1. Hg5Se4S (space group R3m): r2SCAN net magnetic moment 0.00 μB per formula unit
2. manganese copper phosphide (MnCu5P) (space group P4/mmm, no. 123): r2SCAN (remark: another spin order may be lower) total spin moment 4.60 μB/formula unit
3. Rh2GeS5 (space group P-1): r2SCAN+rVV10 magnetic moment 0.00 μB per formula unit
4. hafnium titanium molybdenum nitride (HfTiMoN) (space group P4/nmm, no. 129): r2SCAN total spin moment 0.00 μB/formula unit
5. Ir-Co-Rh compound Ir3Co4Rh (space group P4mm, no. 99): HLE17 (remark: another spin order may be lower) net magnetic moment 9.20 μB per formula unit
6. gold indium antimonide (Au2InSb) (space group P-6m2, no. 187): r2SCAN total spin moment per formula unit 0.00 μB
7. AlZnGeN3 (space group Pna2_1, no. 33): r2SCAN net magnetic moment 0.00 μB per formula unit
8. HfTa3C4 (space group Pm-3m): r2SCAN magnetic moment 0.00 μB per formula unit
9. BaMn2As2 (space group I4/mmm): revPBE (remark: in its own antiferromagnetic order) total spin moment 0.00 μB/formula unit
10. cesium ytterbium iodide (CsYb2I5) (space group I4/mcm, no. 140): r2SCAN+rVV10 total spin moment 0.00 μB/formula unit
11. Fe-Pb compound Fe5Pb (space group P4/mmm, no. 123): r2SCAN+SOC (remark: another spin order may be lower) total magnetic moment 13.91 μB per formula unit
12. K-Bi compound KBi (space group P2_1/c, no. 14): r2SCAN+rVV10 net moment per formula unit 0.00 μB
13. Ba-La-Pt compound BaLaPt4 (space group F-43m, no. 216): r2SCAN total spin moment 0.00 μB/formula unit
14. gallium iridium oxide (Ga2IrO6) (space group P312, no. 149): r2SCAN net moment 0.00 μB/formula unit
15. sodium thallium chromium chloride (NaTl2CrCl6) (space group P-3m1, no. 164): r2SCAN+U net magnetic moment 0.00 μB per formula unit
16. C4H14N2O10Te2V2 (space group P-1, no. 2): r2SCAN+U+rVV10 total magnetic moment 0.00 μB/formula unit
17. Ba2Si3O8 (space group P21): r2SCAN net moment per formula unit 0.00 μB
18. L10-ordered FePt: revTPSS (remark: not the ground state) magnetic moment per formula unit 0.00 μB
19. V3SCl7 (space group P3m1, no. 156): r2SCAN+rVV10 net moment per formula unit 0.00 μB
20. RbAlO4H4 (space group I-4, no. 82): r2SCAN+rVV10 magnetic moment per formula unit 0.00 μB
21. palladous sulfate (space group C2/c, no. 15): r2SCAN magnetic moment 0.00 μB per formula unit
22. Ta-Ru-Au compound Ta2RuAu (space group Pmm2, no. 25): r2SCAN total spin moment 0.00 μB per formula unit
23. antiperovskite HgMn3N: LDA (remark: not the ground state) magnetic moment 3.82 μB/formula unit
24. scandium titanium bismuth oxide (Sc2TiBiO6) (space group R3, no. 146): PBEsol (remark: another spin order may be lower) magnetic moment per formula unit 1.0 μB
25. potassium cobalt iodide (K2CoI4) (space group P2_1/m, no. 11): optB88-vdW (remark: other calculations of this phase find no net moment) net magnetisation 3.00 μB per formula unit
26. CdAg2SiTe4 (space group I-4, no. 82): HSE06+D3 total spin moment per formula unit 0.00 μB
27. Ta-Pt compound Ta3Pt (space group Pm-3n, no. 223): r2SCAN net magnetisation 0.00 μB per formula unit
28. Pt-Ni-Pd compound Pt5NiPd4 (space group P4/mmm, no. 123): LDA magnetic moment 0.00 μB per formula unit
29. Mn-Co-Sn compound MnCo2Sn (space group Fm-3m, no. 225): LDA net moment per formula unit 5.01 μB
30. SnMoP2O8 (space group C2/m, no. 12): r2SCAN+U net moment per formula unit 0.00 μB
31. TiSn3O8 (space group Immm): r2SCANh total spin moment 0.00 μB/formula unit
32. Ga3BN4 (space group Cm, no. 8): r2SCAN total spin moment 0.00 μB per formula unit